| compound | symmetry | method | remark | result |
|---|---|---|---|---|
| CdIn2SnP4 | I-42m | r²SCAN | - | unit cell volume (16 atoms) 410.0 Å³; volume per atom 25.62 Å³ |
| ordered GaAs0.6Sb0.4 | Imm2, orthorhombic | PBE | - | unit cell volume 522.8 Å³; number of atoms in the cell 20; volume per atom 26.14 Å³ |
| KPdCrF6 | F-43m, cubic | r2SCAN+U | - | unit cell volume (Z = 4) 538.2 Å³ |
| H2CdGeO4 | Pm, monoclinic | SevenNet-l3i5 (machine-learned potential) | - | unit cell volume (Z = 1) 75.11 Å³; volume per atom 9.389 Å³ |
| Tl3Ag2Te6 | I4/mmm | r2SCAN+rVV10 | - | unit cell volume 688.6 Å³; number of atoms in the cell 22 |
| Ti3Ir2NiZnAl2 | Amm2, orthorhombic | r²SCAN | - | unit cell volume (Z = 2) 262.2 Å³ |
| Y6ScInN8 | P2/m, monoclinic | PBEsol | - | unit cell volume 219.1 Å³; number of formula units Z 1 |
| TaTiMo10 | I4/mmm, tetragonal | EAM (force field) | - | unit cell volume 381.2 Å³; number of atoms in the cell 24 |
| L11 NiCu | - | PET-OMat-S (machine-learned potential) | - | unit cell volume (hexagonal axes, 6 atoms) 66.99 Å³; volume per atom 11.16 Å³ |
| Ti2Mn2Fe2GaAl | P-4m2, tetragonal | r²SCAN | - | unit cell volume 109.6 Å³; number of formula units Z 1 |
| CrNbS4 | P-6m2, hexagonal | rVV10 | doubtful | unit cell volume 110.4 Å³; number of formula units Z 1; volume per atom 18.40 Å³ |
| AgSnCl3 | R-3 | AM05 | - | unit cell volume (hexagonal axes, Z = 6) 817.9 Å³; volume per atom 27.26 Å³ |